AgNi₂CoO₆ (C2/m) by r²SCAN+U+rVV10 => conventional cell volume (20 atoms) 221.6 Å³
CuMnO2 (C2/m) by B3LYP => conventional cell volume (Z = 2) 96.64 Å³
Hf₃Zn₅ (Pmmm) by SevenNet-l3i5 (machine-learned potential) => conventional cell volume (Z = 1) 140.3 Å³, volume per atom 17.54 Å³
CaOs₂Al₃ (P4/mmm) by GGA-PBEsol => conventional cell volume (6 atoms) 98.00 Å³, volume per atom 16.33 Å³